Calculated properties

r2SCAN with HSE06 band edges predicts that a Ca-site vacancy in ordered Sr0.5Ca0.5F2 [R-3m] (in the growth that favours it most) (remark: further charges may be stable) has a formation energy with Fermi level at valence band top (charge 0) of 4.26 eV, a formation energy with Fermi level at valence band top (charge -1) of 4.45 eV and a formation energy with Fermi level at valence band top (charge -2) of 7.99 eV.